{"compound": "AgAu", "space_group": "Pmma, orthorhombic", "method": "GGA-PBEsol", "unit cell volume [Å³]": 67.27, "number of formula units Z": 2}
{"compound": "RbIn2As2", "space_group": "P63/mmc", "method": "r2SCAN+rVV10", "unit cell volume (10 atoms) [Å³]": 308.5}
{"compound": "K2H6SiO6", "space_group": "R-3", "method": "r2SCAN meta-GGA", "unit cell volume (hexagonal axes, Z = 3) [Å³]": 419.5, "volume per atom [Å³]": 9.322}
{"compound": "RbNH₂SO₃", "space_group": "Pbca, orthorhombic", "method": "r2SCAN meta-GGA", "unit cell volume [Å³]": 837.1, "number of formula units Z": 8}
{"compound": "rhombohedral perovskite NbKO₃", "method": "PET-OMat-S (machine-learned potential)", "unit cell volume (hexagonal axes, 15 atoms) [Å³]": 205.4}
{"compound": "monoclinic Ni₃Se₄", "method": "PW91", "unit cell volume (14 atoms) [Å³]": 241.9, "volume per atom [Å³]": 17.28}
{"compound": "Pd3AuSn2", "space_group": "P-3m1", "method": "DFT-LDA", "unit cell volume [Å³]": 99.97, "number of formula units Z": 1, "volume per atom [Å³]": 16.66}
{"compound": "RhNbTa₂", "space_group": "P4/mmm, tetragonal", "method": "vdW-DF-cx", "unit cell volume [Å³]": 66.23, "number of formula units Z": 1, "volume per atom [Å³]": 16.56}
{"compound": "ordered Sn₀.₂₅Ge₀.₇₅B₃", "space_group": "Imm2, orthorhombic", "method": "r2SCAN meta-GGA", "unit cell volume [Å³]": 708.5, "number of atoms in the cell": 64}
{"compound": "Al₃Hf₄", "space_group": "P6/mmm, hexagonal", "method": "r2SCAN meta-GGA", "unit cell volume (7 atoms) [Å³]": 132.7}
{"compound": "PdCo", "space_group": "Imma, orthorhombic", "method": "PET-OMat-S (machine-learned potential)", "unit cell volume (Z = 8) [Å³]": 213.4}
{"compound": "SnF₄", "space_group": "I4/mmm, tetragonal", "method": "DFT-LDA", "unit cell volume (Z = 2) [Å³]": 122.8}
{"compound": "SnPbSeTe", "space_group": "P4/mmm, tetragonal", "method": "DFT-LDA", "unit cell volume [Å³]": 116.8, "number of atoms in the cell": 4, "volume per atom [Å³]": 29.21}
{"compound": "Ir₂O₃F", "space_group": "P-1, triclinic", "method": "r2SCAN meta-GGA", "unit cell volume [Å³]": 794.2, "number of formula units Z": 12}
{"compound": "POBr", "space_group": "P4/nmm, tetragonal", "method": "HSE06+D3(BJ)", "unit cell volume (6 atoms) [Å³]": 92.13, "volume per atom [Å³]": 15.36}
{"compound": "ordered AlP₀.₅As₀.₅", "space_group": "P3m1, trigonal", "method": "DFT-LDA", "unit cell volume [Å³]": 84.55, "number of atoms in the cell": 4, "volume per atom [Å³]": 21.14}
{"compound": "Ti₂LaCsTe₆", "space_group": "P-6m2, hexagonal", "method": "GGA-PBEsol", "unit cell volume (10 atoms) [Å³]": 295.0}
{"compound": "Sn₄Y₃", "space_group": "Cmcm, orthorhombic", "method": "GGA-PBEsol", "unit cell volume [Å³]": 737.7, "number of atoms in the cell": 28}
{"compound": "Mo₃TaS₈", "space_group": "Imm2, orthorhombic", "method": "rVV10", "unit cell volume [Å³]": 452.7, "number of formula units Z": 2, "volume per atom [Å³]": 18.86}
{"compound": "Hf2Mo3VC6", "space_group": "P3m1", "method": "r2SCAN+SOC", "unit cell volume (12 atoms) [Å³]": 128.9, "volume per atom [Å³]": 10.74}
{"compound": "SnSc₂Te", "space_group": "I-42d, tetragonal", "method": "r2SCAN meta-GGA", "unit cell volume (Z = 4) [Å³]": 573.4, "volume per atom [Å³]": 35.84}
{"compound": "Zn₂CaRb₂SeS₃", "space_group": "Cm, monoclinic", "method": "HSE06 hybrid DFT", "unit cell volume (18 atoms) [Å³]": 472.3}
{"compound": "ZnCdSe₂", "space_group": "P6₃mc, hexagonal", "method": "r2SCAN meta-GGA", "unit cell volume [Å³]": 205.6, "number of formula units Z": 2}
{"compound": "AgZnInS3", "space_group": "Cm", "method": "GGA-PBEsol", "unit cell volume [Å³]": 266.3, "number of atoms in the cell": 12}